{"compound": "gadolinium mononitride (GdN)", "space_group": "Fm-3m", "method": "r2SCAN", "electronic DOS at the Fermi energy [per eV per atom]": 0.029}
{"compound": "WPt8", "space_group": "I4/mmm", "method": "r2SCAN", "electronic DOS at the Fermi energy [per eV per atom]": 0.86}
{"compound": "La3AgAu2", "space_group": "P4/mmm", "method": "r2SCAN", "electronic DOS at the Fermi energy [per eV per atom]": 0.76}
{"compound": "Ti3Ga", "space_group": "I4/mmm", "method": "r2SCAN", "electronic DOS at the Fermi energy [per eV per atom]": 0.68}